Computed values

Q: What does r²SCAN+rVV10 give for hexagonal BN (0001)/fcc Cu (111) (remark: this method missed its lab check)?
A: The film's static dielectric constant along the surface normal is 3.26.

Task: estimate the r²SCAN+rVV10 result for orthorhombic AlGaN2 (010)/bcc Mo (100) (remark: this method missed its lab check).
Answer: film's static dielectric constant along the surface normal 8.77

Task: estimate the r²SCAN+rVV10 result for fluorite CaF2 (110)/bcc Ta (110) (remark: this method missed its lab check).
Answer: film's static dielectric constant along the surface normal 6.98